ZrTiZn (P4/nmm) by PBEsol → lowest zone-centre optic mode frequency (negative when imaginary) 87.40 1/cm, ρ_ph(300 K) in the ab plane 53.29 micro-ohm cm, phonon-limited resistivity along the c axis at 300 K 131.0 micro-ohm cm, λ_e-ph 0.792, electron mean free path at 300 K 1.782 nm
delafossite AgScO2 (R-3m) by r²SCAN → Raman shift of the strongest line 389 1/cm, percent area of the most intense Raman band 89, Raman efficiency of the strongest peak 230 ×10⁻⁹ per cm per sr, combined scattering efficiency of all Raman-active modes 260 ×10⁻⁹ per cm per sr, directionally averaged high-frequency permittivity 5.38